compound  space group  functional  g(E_F) [per eV per atom]
Ba2Au6Sn3  P-62m  DFT-r2SCAN  0.43
Ni6RhZn  No. 123  DFT-r2SCAN  0.73
BiMn6O8(PO4)  No. 216  r2SCAN+U  0.24
PdPtGe2  No. 26  DFT-r2SCAN  0.26
LaPd5InP2  No. 123  DFT-r2SCAN  0.44
LaIrAl2  No. 166  DFT-r2SCAN  0.67
Pt3Si  No. 140  DFT-r2SCAN  0.19
Rh6CuZn  No. 12  DFT-r2SCAN  0.79
Y2PtSe  R-3m  DFT-r2SCAN  0.71
Sc5NbC4  No. 12  DFT-r2SCAN  0.32
Ti3TeSe6  No. 164  r2SCAN+rVV10  0.30
MgGa2  No. 194  DFT-r2SCAN  0.23
RuPt2  No. 139  DFT-r2SCAN  1.24
Pr7C3I10  P-1  r2SCAN+rVV10  0.21
Ni2GaSi  P4/mmm  DFT-r2SCAN  0.24
Y2MnFeSi2  P-4m2  DFT-r2SCAN  0.59